{"compound": "Au₂HfTi", "space_group": "P4mm, #99", "method": "MACE-MPA-0 (machine-learned potential)", "unit-cell volume [Å³]": 72.30, "number of atoms in the cell": 4}
{"compound": "C₄NbTiW₂", "space_group": "Pmm2, #25", "method": "HISS", "unit-cell volume [Å³]": 81.64, "number of formula units Z": 1}